Computed values

a-(La2O3)0.471(TiO2)0.529 / r2SCAN+rVV10 (remark: a learned potential made the glass) / S_vib at T = 300 K: 2.77 k_B per atom / zero-point vibrational energy (ZPVE): 59.5 meV per atom